Task: estimate the r2SCAN result for alpha-NaVO3.
Answer: phonon entropy Sph(50 K) 10.0 J/(mol K), phonon entropy Sph(100 K) 32.5 J/(mol K), phonon entropy Sph(200 K) 76.0 J/(mol K), phonon entropy Sph(298 K) 110.5 J/(mol K), phonon entropy Sph(600 K) 183.5 J/(mol K) and phonon entropy Sph(1000 K) 243.5 J/(mol K)
When it is measured, the standard entropy is 113.9 J/(mol K) (298 K).

Q: What does PET-OMAD-S (machine-learned potential) give for hcp Ca in #194?
A: The softest optical mode frequency at q = 0 (negative if unstable) is 71.11 1/cm, the linear CTE α_avg (300 K) is 20.46 10⁻⁶/K, the CTE perpendicular to c at room temperature is 21.14 10⁻⁶/K, the c-axis coefficient of thermal expansion (CTE) at room temperature is 19.11 10⁻⁶/K, the macroscopic Grüneisen parameter at room temperature is 1.103 and the isobaric heat capacity Cp at room temperature is 24.82 J/(mol K).
Experimentally, Ca (Fm-3m) has a Grüneisen parameter of 1.1 (298 K, approximate). Experimentally, Ca (α (A1), Fm-3m) has a linear thermal expansion coefficient of 22 10⁻⁶/K (273 to 373 K). Experimentally, Ca (α, Fm-3m) has a linear thermal expansion coefficient of 22.3 10⁻⁶/K (293 to 573 K) and a heat capacity of 25.31 J/(mol K) (298.15 K).

Q: What does PBEsol give for Pb2SrS3 in #164?
A: The softest optical mode frequency at q = 0 (negative if unstable) is 45.14 1/cm, the linear CTE α_avg (300 K) is 16.97 10⁻⁶/K, the CTE perpendicular to c at room temperature is 18.74 10⁻⁶/K, the c-axis coefficient of thermal expansion (CTE) at room temperature is 13.44 10⁻⁶/K, the macroscopic Grüneisen parameter at room temperature is 1.936 and the isobaric heat capacity Cp at room temperature is 148.20 J/(mol K).

Task: estimate the r2SCAN result for GaGeO3 in #162.
Answer: phonon entropy Sph(50 K) 3.5 J/(mol K), phonon entropy Sph(100 K) 17.0 J/(mol K), phonon entropy Sph(200 K) 52.0 J/(mol K), phonon entropy Sph(298 K) 84.0 J/(mol K), phonon entropy Sph(600 K) 157.0 J/(mol K) and phonon entropy Sph(1000 K) 217.0 J/(mol K)